Calculated properties

* Ga$_2$PSb in P-4m2, No. 115: PBE+D3(BJ) volume of the conventional unit cell (4 atoms) 97.87 Å³
* Al$_3$AgAs$_2$Te$_2$ in P-4m2, No. 115: r2SCAN meta-GGA volume of the conventional unit cell (8 atoms) 212.4 Å³
* GaScY$_2$N$_4$ in Cm, No. 8: r2SCAN meta-GGA volume of the conventional unit cell (16 atoms) 204.9 Å³
* MnBiS$_3$ in C2/m, No. 12: optB88-vdW volume of the conventional unit cell (20 atoms) 445.9 Å³
* Pb$_4$ZnNi$_2$ in C2/m, No. 12: DFT (PBEsol) volume of the conventional unit cell (Z = 2) 300.0 Å³, volume per atom 21.43 Å³
* Al2PAs in R3m: DFT (PBE) volume of the conventional unit cell (hexagonal axes) 531.8 Å³, number of formula units Z 6
* RhCuAl4 in P4/mcc: r2SCAN meta-GGA volume of the conventional unit cell (Z = 2) 183.4 Å³
* FePt6Ni in P4/mmm: DFT (PBEsol) volume of the conventional unit cell 112.9 Å³, number of atoms in the cell 8
* Ti2Co4Al3 in P-3m1: SevenNet-l3i5 (machine-learned potential) volume of the conventional unit cell 114.3 Å³, number of formula units Z 1, volume per atom 12.70 Å³
* V3Te in Pm-3n: DFT-LDA volume of the conventional unit cell (Z = 2) 111.0 Å³, volume per atom 13.88 Å³
* InSc$_2$Y$_2$N$_5$ in I4/mmm, No. 139: SevenNet-l3i5 (machine-learned potential) volume of the conventional unit cell 265.6 Å³, number of atoms in the cell 20
* hexagonal W$_2$N$_3$: r2SCAN+D4 volume of the conventional unit cell 112.3 Å³, number of atoms in the cell 10
* TaTiN$_2$ in P4/mmm, No. 123: PET-OMAD-S (machine-learned potential) volume of the conventional unit cell (Z = 1) 39.72 Å³
* PtRh in I4$_1$/amd, No. 141: DFT (PBEsol) volume of the conventional unit cell 114.0 Å³, number of atoms in the cell 8
* LuYF$_6$ in P2/m, No. 10: r2SCAN meta-GGA volume of the conventional unit cell (8 atoms) 113.6 Å³
* Cs$_2$NF in Imm2, No. 44: DFT (PBEsol) volume of the conventional unit cell 203.0 Å³, number of formula units Z 2
* IrSrBa$_2$O$_6$ in Fm-3m, No. 225: PET-OMat-S (machine-learned potential) (remark: not the ground state) volume of the conventional unit cell (Z = 4) 650.5 Å³, volume per atom 16.26 Å³
* AlInYN$_3$ in P2$_1$, No. 4: DFT (PBE) volume of the conventional unit cell 174.4 Å³, number of formula units Z 2
* Ag$_2$K$_2$F$_5$ in Pmn2$_1$, No. 31: r2SCAN meta-GGA volume of the conventional unit cell 320.6 Å³, number of atoms in the cell 18
* Ge$_3$SeTe$_2$ in P3m1, No. 156: DFT-LDA volume of the conventional unit cell (Z = 1) 143.3 Å³, volume per atom 23.89 Å³
* Zn$_{15}$Pt$_2$Y$_2$ in R-3m, No. 166: r2SCAN meta-GGA volume of the conventional unit cell (hexagonal axes, Z = 3) 886.9 Å³, volume per atom 15.56 Å³
* Ba$_2$H$_2$AtCl in P4mm, No. 99: r2SCAN+rVV10 volume of the conventional unit cell 165.8 Å³, number of formula units Z 1
* Ag$_3$K$_3$SbAs in R3m, No. 160: HSE06 hybrid DFT volume of the conventional unit cell (hexagonal axes, 24 atoms) 728.9 Å³
* Sc$_3$In$_2$P$_2$N$_3$ in C2/m, No. 12: PET-OMAD-S (machine-learned potential) volume of the conventional unit cell (Z = 2) 308.8 Å³
* PtPdGe in I-4m2, No. 119: r2SCAN meta-GGA volume of the conventional unit cell (Z = 2) 98.96 Å³, volume per atom 16.49 Å³
* Cd$_2$SeTe in P-4m2, No. 115: SG4 volume of the conventional unit cell 124.6 Å³, number of formula units Z 1
* B2 IrSc: PET-OMATPES (a learned potential that was trained on r2SCAN), at its own relaxed structure and not DFT's volume of the conventional unit cell (2 atoms) 33.32 Å³
* Bi$_{11}$TlPd$_6$ in Cm, No. 8: r2SCAN meta-GGA volume of the conventional unit cell 922.3 Å³, number of atoms in the cell 36
* In$_4$Ag$_4$Ca in I4/m, No. 87: r2SCAN meta-GGA volume of the conventional unit cell (Z = 2) 415.6 Å³
* CsH in Pm-3m, No. 221: r2SCAN+rVV10 volume of the conventional unit cell (Z = 1) 53.30 Å³
* Nb$_2$PbO$_6$ in C2/m, No. 12: r2SCAN meta-GGA volume of the conventional unit cell 267.5 Å³, number of atoms in the cell 18
* Ti$_2$Na$_2$Sb$_2$O in I4/mmm, No. 139: r2SCAN meta-GGA volume of the conventional unit cell 286.7 Å³, number of formula units Z 2, volume per atom 20.48 Å³